With r2SCAN+rVV10, we obtain for V2NiSe4S2 (#12) an ε′(633 nm) of 10 and an imaginary permittivity ε″ at 633 nm of 14.
With hybrid DFT (HSE06), we obtain for cadmium cyanamide (#12) a calculated E_g of 3.6 eV.
Calculations on a (100)-oriented CuCo2Ru surface (#119) (3.5 Å slab) with rMS-RPBEl (remark: doubtful: it includes the strain energy of another functional's geometry) yield a surface energy σ of 2.2 J/m^2.
With DFT (r2SCAN), we obtain for Rh5BaSb2 (#71) a ρλ along the worst axis of 19.8 ×10⁻¹⁶ Ω m².
With DFT (r2SCAN), we obtain for Ba2SrGe2 (R3) (remark: the magnetic order is undecided) a maximum magnetic moment on an individual atom of 0.02 Bohr magnetons, a magnetization of 0.02 T and an absolute value of the spin polarization at E_F of 6 %.
Calculations on Al2Y6N (#225) with DFT (r2SCAN) yield a principal EFG component V_zz at the Y site of -9.35 ×10²¹ V/m², an EFG asymmetry parameter η at the Y site of 0.00, a principal EFG component V_zz at the Al site of 0.00 ×10²¹ V/m² and a principal EFG component V_zz at the N site of 0.00 ×10²¹ V/m².
Calculations on NdNaS2 (#166) with DFT (r2SCAN) yield a valence-band hole effective mass within the ab plane of 2.1 m_e and a hole effective mass along the c axis of 0.89 m_e.
With PET-OMat-S (machine-learned potential), we obtain for ZrSrSO6 (#149) a cell volume per atom of 13 Å3/atom.